Compound & Symmetry & Method & Highest zone-center phonon frequency of the computed cell [1/cm] \\
\hline
Al₂GaPAs₂ & Imm2 & r2SCAN & 428.9 \\
NiLa₂O₂ & I4/mmm & HSE06 & 543.4 \\